formula, space group, system, functional, result
monoclinic ClRhTe, "C2/m, No. 12", -, r2SCAN+rVV10, mass density 6.33 g/cm^3; signed distance to the hull of all other phases (positive above) -40 meV/atom; cohesive energy of the solid 3.92 eV per atom
cubic CaCu3Ir4O12, "Im-3, No. 204", "double counting: fixed, kelvin: 600", "PBEsol+DMFT at 600 K with a fixed double counting, paramagnetic", DMFT gap in the paramagnetic phase 0.0 eV; mass renormalisation factor within DMFT 1.3; coefficient of the T-linear electronic heat capacity per formula unit in DMFT 32.1 mJ/(mol K²); largest persistent on-site moment along one axis in the paramagnetic DMFT solution 0.4 μ_B; largest single-axis instantaneous local moment from dynamical mean-field theory 0.84 μ_B